NiPt3Si4 in P2_1/m, (10-1) surface plane, terminated by PtSi over Pt | r²SCAN | outer atoms move out from slab middle (Si): 0.00 Å | outer atoms move out from slab middle (Pt): -0.19 Å